Computed values

1. BaSc2Bi2O (P4/mmm, #123): r2SCAN+rVV10 real part of the dielectric function at 633 nm 11, Im(ε) at 633 nm 8.6
2. NbV2Ru3 (P4/mmm, #123): r2SCAN absolute value of the nuclear quadrupole coupling constant of vanadium 1.92 MHz, highest V NQR frequency 0.411 MHz
3. BaBiOsO6 (P312): r2SCAN TC 219 K, mean-field transition temperature TMF 327 K, ΘCW 327 K, energy width of the spin-wave spectrum 259 meV
4. MgTiCl4 (P2/c, #13): r2SCAN+rVV10 maximum on-site magnetic moment 1.48 μB, μ_0M_s 0.00 T, E(lowest non-FM order) − E(FM) -61.9 meV per magnetic atom
5. CuPt-ordered InGaP2: r2SCAN mass per unit volume 4.45 g cm⁻³, energy relative to the most stable decomposition products 42 meV/atom, crystal binding energy relative to isolated atoms 3.41 eV atom⁻¹
6. ZrNbCN (Pmma): AM05 (remark: doubtful: it includes the strain energy of another functional's geometry) E_form -1.12 eV atom⁻¹
7. Cu2Ge (Pnma, #62): r2SCAN E_form 0.12 eV atom⁻¹
8. InAlTe2 (I4/mcm, #140): r2SCAN + SOC (remark: The undoped crystal's own electrons and holes change the coefficient by 10 μV/K or more up to 10¹⁹ per cm³ at 300 K, up to 10¹⁹ at 600 K and up to 10²⁰ at 900 K, and the second set's often at heavier doping and lower temperature too. Those values hang on the gap, and on giving electrons and holes the same relaxation time. r2SCAN usually makes a gap too narrow. HSE06 gives these bands a gap of 0.18 eV) Seebeck coefficient at zero doping and 300 K with 1/τ(E) ∝ DOS(E) -25 μV/K, Seebeck coefficient at zero doping and 600 K with 1/τ(E) ∝ DOS(E) -29 μV/K, Seebeck coefficient at zero doping and 900 K with 1/τ(E) ∝ DOS(E) -35 μV/K
9. columbite-type ZnV2O6: r2SCAN NN V–O separation 1.67 Å, NN Zn–O separation 2.02 Å
10. Pd9Tl2Sb (I4mm, #107), (116)-oriented surface: r2SCAN hydrogen adsorption energy calculated with the r²SCAN functional -0.60 eV, sulfur adsorption energy calculated with the r²SCAN functional -1.212 eV, r2SCAN-calculated ΔΔE_ads(H − S) 0.61 eV
11. Al3NPAs (P3m1), -0.5% biaxial strain in the (11-20) plane: HSE12 cell volume per atom 17.3 Å³/atom
12. Al4N2PAs (P3m1, #156), at the lattice parameters of Ga4N2PAs: PBEsol wavenumber of the lowest-lying optical phonon at the Brillouin zone centre (negative if imaginary) 64.40 cm-1
13. ABW-type LiZnPO4·H2O: r2SCAN (remark: signs depend on the cell's orientation) Pockels coefficient r42 0.73 pm/V, Pockels coefficient r23 0.68 pm/V, Pockels coefficient r13 0.65 pm/V, Pockels coefficient r33 -0.57 pm/V, Pockels coefficient r51 0.50 pm/V
14. BaCaVF7 (P2_1/c, #14): r2SCAN+U calculated minimum vertical gap between the valence and conduction bands 1.88 eV
15. YB6 (Pm-3m, #221): rev-vdW-DF2 density of states N(E) averaged over approximately EF ± 0.2 eV 0.122 states/eV per atom
16. Ca2RhPtSn4 (Amm2, #38): r2SCAN ⟨V_Bader⟩(Ca) 14.2 Å3, ⟨V_Bader⟩(Rh) 23.2 Å3, ⟨V_Bader⟩(Pt) 26.6 Å3, ⟨V_Bader⟩(Sn) 25.7 Å3
17. HfMnIrGe (F-43m, #216): MACE-MPA-0+D3(BJ) (machine-learned potential) Hill-averaged shear modulus GH 31.43 GPa, Young's modulus E in the Hill approximation 89.43 GPa, stiffness matrix element C11 200.7 GPa, stiffness matrix element C12 188.6 GPa, stiffness matrix element C44 78.13 GPa, VRH Poisson's ratio 0.423
18. a-Al–Y–Si–Hf–O–N (17.9 at.% Al, 9.6 at.% Y, 7.6 at.% Si, 4.8 at.% Hf, 48.7 at.% O and 11.4 at.% N): r2SCAN+rVV10 (remark: a learned potential made the glass) constant-volume specific heat (harmonic approximation, 100 K) 0.180 J/(g K), constant-volume specific heat (harmonic approximation, 150 K) 0.287 J/(g K), constant-volume specific heat (harmonic approximation, 200 K) 0.377 J/(g K), constant-volume specific heat (harmonic approximation, 250 K) 0.449 J/(g K), constant-volume specific heat (harmonic approximation, 300 K) 0.505 J/(g K), constant-volume specific heat (harmonic approximation, 400 K) 0.583 J/(g K)
19. RbK3Na2P2 (P3m1, #156), at the lattice parameters of RbK3Na2As2: LC-ωPBE wavenumber of the lowest-lying optical phonon at the Brillouin zone centre (negative if imaginary) 60.22 cm-1
20. TiNbFeCo (F-43m, #216): r2SCAN interband contribution to ε2 at 0.5 eV 77, interband contribution to ε2 at 0.75 eV 32, interband contribution to ε2 at 1 eV 22, interband contribution to ε2 at 1.25 eV 22, interband contribution to ε2 at 1.5 eV 27, interband contribution to ε2 at 2 eV 26
21. GaCrTeO6 (P4_2nm, #102): r2SCAN+U ΘCW -12 K
22. NiZn2Si (I4/mmm, #139): HSE06 density of states N(E) averaged over approximately EF ± 0.2 eV 0.330 states/eV per atom, mean Fermi speed 8.094 10⁵ m/s, Hill-averaged shear modulus GH 36.05 GPa, Young's modulus E in the Hill approximation 98.75 GPa, stiffness matrix element C11 186.8 GPa, stiffness matrix element C12 111.8 GPa
23. a-Sc2O3: r2SCAN+rVV10 (remark: a learned potential made the glass) average Z*(O) -2.48 e, average Z*(Sc) 3.72 e
24. Ca11Al14O32 (C2), N on O's site, site 4c at 0.15 0.55 0.44: HSE06 transition level ε(1+/0) measured from the VBM 0.67 eV, transition level ε(1+/0) measured down from the CBM 4.22 eV, transition level ε(0/1−) measured from the VBM 2.47 eV, transition level ε(0/1−) measured down from the CBM 2.43 eV